First-principles data

Ca2Zn6Sn (P-3m1), 119Sn Mössbauer spectroscopy by DFT-r2SCAN => δ(Sn) relative to CaSnO3 or SnO2 1.82 mm/s, Sn Mössbauer ΔE_Q -0.39 mm/s, electric field gradient V_zz at Sn 4.70 ×10²¹ V/m², (V_xx − V_yy)/V_zz at the Sn site 0.00